Crystal	Space group	Method	Remark	B0 [GPa]
Mn2GaSi	P4/mmm	r2SCAN	doubtful	141